Simulation summary

According to r2SCAN, harmonic, ilmenite-type zinc metatitanate (ZnTiO3) has a band-edge frequency ratio f_upper/f_lower of the first phononic bandgap calculated with r2SCAN (1 if no gap exists) of 1, a zero-point energy (ZPE) calculated with r2SCAN of 67.2 meV per atom and a S_vib(298 K, r2SCAN) of 91.5 J/(mol K). As measured, ZnTiO3 (R-3) has a standard entropy of 95 J/(mol K) (298 K).

At the r2SCAN, harmonic level, SrGeB2O6 (R-3, No. 148) shows a band-edge frequency ratio f_upper/f_lower of the first phononic bandgap calculated with r2SCAN (1 if no gap exists) of 1.09, a zero-point energy (ZPE) calculated with r2SCAN of 100.4 meV per atom and a S_vib(298 K, r2SCAN) of 147 J/(mol K).

At the r2SCAN, harmonic level, Sn3Ir2 (P6_3/mmc, No. 194) shows a band-edge frequency ratio f_upper/f_lower of the first phononic bandgap calculated with r2SCAN (1 if no gap exists) of 1, a zero-point energy (ZPE) calculated with r2SCAN of 23.5 meV per atom and a S_vib(298 K, r2SCAN) of 198.5 J/(mol K).

According to r2SCAN+rVV10, harmonic, CuGaGe2P4 (P-42m) has a band-edge frequency ratio f_upper/f_lower of the first phononic bandgap calculated with r2SCAN (1 if no gap exists) of 1.34, a zero-point energy (ZPE) calculated with r2SCAN of 47.0 meV per atom and a S_vib(298 K, r2SCAN) of 203.2 J/(mol K).

According to r2SCAN, harmonic, BaAl2O7B2 (R32, No. 155) has a band-edge frequency ratio f_upper/f_lower of the first phononic bandgap calculated with r2SCAN (1 if no gap exists) of 1.09, a zero-point energy (ZPE) calculated with r2SCAN of 98.7 meV per atom and a S_vib(298 K, r2SCAN) of 211 J/(mol K).

At the r2SCAN, harmonic level, Ruddlesden-Popper Ba2ZrO4 (I4/mmm) shows a band-edge frequency ratio f_upper/f_lower of the first phononic bandgap calculated with r2SCAN (1 if no gap exists) of 1.06, a zero-point energy (ZPE) calculated with r2SCAN of 46.8 meV per atom and a S_vib(298 K, r2SCAN) of 196.0 J/(mol K).

At the r2SCAN, harmonic level, Al3ZnY2 (R-3m, No. 166) shows a band-edge frequency ratio f_upper/f_lower of the first phononic bandgap calculated with r2SCAN (1 if no gap exists) of 1.11, a zero-point energy (ZPE) calculated with r2SCAN of 34.7 meV per atom, a S_vib(298 K, r2SCAN) of 182.4 J/(mol K) and a volumetric heat capacity at 298 K in the harmonic approximation (r2SCAN) of 1.939 MJ/(m³·K).

At the r2SCAN, harmonic level, Fe2V3SiN (Fd-3m, No. 227) shows a band-edge frequency ratio f_upper/f_lower of the first phononic bandgap calculated with r2SCAN (1 if no gap exists) of 1.17, a zero-point energy (ZPE) calculated with r2SCAN of 56.0 meV per atom, a S_vib(298 K, r2SCAN) of 142.8 J/(mol K) and a volumetric heat capacity at 298 K in the harmonic approximation (r2SCAN) of 3.14 MJ/(m³·K).

According to r2SCAN, harmonic, FeBe2 (Fd-3m) has a band-edge frequency ratio f_upper/f_lower of the first phononic bandgap calculated with r2SCAN (1 if no gap exists) of 1.31, a zero-point energy (ZPE) calculated with r2SCAN of 82.4 meV per atom and a S_vib(298 K, r2SCAN) of 40.2 J/(mol K).

According to harmonic phonons (r2SCAN, with PBEsol+U's Born charges), CrAg2F8 (P-1, No. 2) has a band-edge frequency ratio f_upper/f_lower of the first phononic bandgap calculated with r2SCAN (1 if no gap exists) of 1.05, a zero-point energy (ZPE) calculated with r2SCAN of 50.2 meV per atom, a S_vib(298 K, r2SCAN) of 305 J/(mol K) and an isochoric heat capacity at 298 K from r2SCAN harmonic lattice dynamics of 231 J/(mol K).

According to r2SCAN, harmonic, Li2GeO3 (Cmc21) (element: Li) has a band-edge frequency ratio f_upper/f_lower of the first phononic bandgap calculated with r2SCAN (1 if no gap exists) of 1.11, a zero-point energy (ZPE) calculated with r2SCAN of 78.3 meV per atom, a S_vib(298 K, r2SCAN) of 93.0 J/(mol K), a Li phonon band center from r2SCAN of 419 1/cm, a r²SCAN average force constant of lithium of 77 N/m and a square root of the one-axis MSD of lithium atoms at 0 K calculated with the r²SCAN functional of 0.081 Å.

At the r2SCAN, harmonic level, Al4Nb2La (I4/mmm, No. 139) shows a band-edge frequency ratio f_upper/f_lower of the first phononic bandgap calculated with r2SCAN (1 if no gap exists) of 1.11, a zero-point energy (ZPE) calculated with r2SCAN of 37.7 meV per atom and a S_vib(298 K, r2SCAN) of 202.3 J/(mol K).

According to r2SCAN, harmonic, In2CuPd3Mn2 (R3m, No. 160) has a band-edge frequency ratio f_upper/f_lower of the first phononic bandgap calculated with r2SCAN (1 if no gap exists) of 1, a zero-point energy (ZPE) calculated with r2SCAN of 24.3 meV per atom and a S_vib(298 K, r2SCAN) of 312.8 J/(mol K).

At the harmonic phonons (r2SCAN, with PBEsol+U's Born charges) level, La3FeO6 (Cmc21) (element: O) shows a band-edge frequency ratio f_upper/f_lower of the first phononic bandgap calculated with r2SCAN (1 if no gap exists) of 1.07, a zero-point energy (ZPE) calculated with r2SCAN of 52.9 meV per atom, a S_vib(298 K, r2SCAN) of 239 J/(mol K), an isochoric heat capacity at 298 K from r2SCAN harmonic lattice dynamics of 208 J/(mol K), an O phonon band center from r2SCAN of 360 1/cm and a r²SCAN average force constant of oxygen of 141 N/m.

At the r2SCAN, harmonic level, CsCl-type RuSc shows a band-edge frequency ratio f_upper/f_lower of the first phononic bandgap calculated with r2SCAN (1 if no gap exists) of 1, a zero-point energy (ZPE) calculated with r2SCAN of 32.5 meV per atom and a S_vib(298 K, r2SCAN) of 63.0 J/(mol K).

According to r2SCAN, harmonic, TiHfN (Cmmm, No. 65) has a band-edge frequency ratio f_upper/f_lower of the first phononic bandgap calculated with r2SCAN (1 if no gap exists) of 1.05, a zero-point energy (ZPE) calculated with r2SCAN of 57.0 meV per atom and a S_vib(298 K, r2SCAN) of 67.5 J/(mol K).

According to r2SCAN, harmonic, Zr4HfC5 (I4/mmm, No. 139) (element: C) has a band-edge frequency ratio f_upper/f_lower of the first phononic bandgap calculated with r2SCAN (1 if no gap exists) of 1.25, a zero-point energy (ZPE) calculated with r2SCAN of 68.5 meV per atom, a S_vib(298 K, r2SCAN) of 175 J/(mol K), a C phonon band center from r2SCAN of 531 1/cm, a r²SCAN average force constant of carbon of 203 N/m and a square root of the one-axis MSD of carbon atoms at 0 K calculated with the r²SCAN functional of 0.0523 Å.

According to r2SCAN, harmonic, Ru2NbTi (Pm-3m, No. 221) has a band-edge frequency ratio f_upper/f_lower of the first phononic bandgap calculated with r2SCAN (1 if no gap exists) of 1, a zero-point energy (ZPE) calculated with r2SCAN of 32.6 meV per atom and a S_vib(298 K, r2SCAN) of 125.2 J/(mol K).

At the r2SCAN+rVV10, harmonic level, In25Se24 (P-31m, No. 162) shows a band-edge frequency ratio f_upper/f_lower of the first phononic bandgap calculated with r2SCAN (1 if no gap exists) of 1.23, a zero-point energy (ZPE) calculated with r2SCAN of 23.1 meV per atom and a S_vib(298 K, r2SCAN) of 2107 J/(mol K).

At the r2SCAN, harmonic level, BeMgSi2N4 (Pmn2_1, No. 31) shows a band-edge frequency ratio f_upper/f_lower of the first phononic bandgap calculated with r2SCAN (1 if no gap exists) of 1, a zero-point energy (ZPE) calculated with r2SCAN of 107.3 meV per atom and a S_vib(298 K, r2SCAN) of 71.2 J/(mol K).

At the r2SCAN, harmonic level, BaBi2Ta2O9 (Fmm2) shows a band-edge frequency ratio f_upper/f_lower of the first phononic bandgap calculated with r2SCAN (1 if no gap exists) of 1.01, a zero-point energy (ZPE) calculated with r2SCAN of 57.5 meV per atom and a S_vib(298 K, r2SCAN) of 342 J/(mol K).

At the harmonic phonons (r2SCAN+rVV10, with PBEsol's Born charges) level, GdBaCl5 (C2/c, No. 15) shows a band-edge frequency ratio f_upper/f_lower of the first phononic bandgap calculated with r2SCAN (1 if no gap exists) of 1, a zero-point energy (ZPE) calculated with r2SCAN of 27.3 meV per atom, a S_vib(298 K, r2SCAN) of 260.4 J/(mol K) and an isochoric heat capacity at 298 K from r2SCAN harmonic lattice dynamics of 166.6 J/(mol K).

At the r2SCAN, harmonic level, Tb2Ni6InAl9 (P6/mmm) (element: In) shows a band-edge frequency ratio f_upper/f_lower of the first phononic bandgap calculated with r2SCAN (1 if no gap exists) of 1, a zero-point energy (ZPE) calculated with r2SCAN of 41.5 meV per atom, a S_vib(298 K, r2SCAN) of 490 J/(mol K), an In phonon band center from r2SCAN of 112 1/cm, a r²SCAN average force constant of indium of 99 N/m and a square root of the one-axis MSD of indium atoms at 0 K calculated with the r²SCAN functional of 0.0391 Å.

According to r2SCAN+rVV10, harmonic, CsTaP2O8 (C2/m, No. 12) has a band-edge frequency ratio f_upper/f_lower of the first phononic bandgap calculated with r2SCAN (1 if no gap exists) of 1.11, a zero-point energy (ZPE) calculated with r2SCAN of 86.6 meV per atom and a S_vib(298 K, r2SCAN) of 242 J/(mol K).

At the r2SCAN, harmonic level, Zn16Zr15TiN32 (Pm) shows a band-edge frequency ratio f_upper/f_lower of the first phononic bandgap calculated with r2SCAN (1 if no gap exists) of 1.03, a zero-point energy (ZPE) calculated with r2SCAN of 65.6 meV per atom and a S_vib(298 K, r2SCAN) of 1312 J/(mol K).

At the r2SCAN, harmonic level, Cu4Zn3Ga2 (R-3m) shows a band-edge frequency ratio f_upper/f_lower of the first phononic bandgap calculated with r2SCAN (1 if no gap exists) of 1, a zero-point energy (ZPE) calculated with r2SCAN of 27.4 meV per atom and a S_vib(298 K, r2SCAN) of 329.4 J/(mol K).

According to r2SCAN, harmonic, Al2MgSiAs4 (I-42m, No. 121) has a band-edge frequency ratio f_upper/f_lower of the first phononic bandgap calculated with r2SCAN (1 if no gap exists) of 1.28, a zero-point energy (ZPE) calculated with r2SCAN of 43.7 meV per atom and a S_vib(298 K, r2SCAN) of 218.4 J/(mol K).

According to r2SCAN, harmonic, SnMgBi2O6 (P2_1/c, No. 14) has a band-edge frequency ratio f_upper/f_lower of the first phononic bandgap calculated with r2SCAN (1 if no gap exists) of 1.05, a zero-point energy (ZPE) calculated with r2SCAN of 55.0 meV per atom and a S_vib(298 K, r2SCAN) of 241 J/(mol K).

At the harmonic phonons (r2SCAN, with PBEsol+U's Born charges) level, Li2Ni19Si6O32 (C2/m) shows a band-edge frequency ratio f_upper/f_lower of the first phononic bandgap calculated with r2SCAN (1 if no gap exists) of 1.11, a zero-point energy (ZPE) calculated with r2SCAN of 75.0 meV per atom, a S_vib(298 K, r2SCAN) of 914 J/(mol K) and an isochoric heat capacity at 298 K from r2SCAN harmonic lattice dynamics of 1068 J/(mol K).

At the r2SCAN, harmonic level, AuLaBa2O6 (R-3, No. 148) (element: Au) shows a band-edge frequency ratio f_upper/f_lower of the first phononic bandgap calculated with r2SCAN (1 if no gap exists) of 1.16, a zero-point energy (ZPE) calculated with r2SCAN of 51.4 meV per atom, a S_vib(298 K, r2SCAN) of 273 J/(mol K), an Au phonon band center from r2SCAN of 206 1/cm, a r²SCAN average force constant of gold of 754 N/m and a square root of the one-axis MSD of gold atoms at 0 K calculated with the r²SCAN functional of 0.0251 Å.

At the r2SCAN, harmonic level, Au3Zr4 (I4/mmm, No. 139) shows a band-edge frequency ratio f_upper/f_lower of the first phononic bandgap calculated with r2SCAN (1 if no gap exists) of 1, a zero-point energy (ZPE) calculated with r2SCAN of 23.3 meV per atom and a S_vib(298 K, r2SCAN) of 287.7 J/(mol K).

At the r2SCAN, harmonic level, MgZrN2 (I41/amd) shows a band-edge frequency ratio f_upper/f_lower of the first phononic bandgap calculated with r2SCAN (1 if no gap exists) of 1, a zero-point energy (ZPE) calculated with r2SCAN of 68.1 meV per atom and a S_vib(298 K, r2SCAN) of 68.0 J/(mol K).